r²SCAN+U run on Sc3VO6 [R-3] finished: atomic volume = 11.5 Å3/atom
r2SCAN run on Ge3 Ru2 Y1 [Cmcm] finished: atomic volume = 17.7 Å3/atom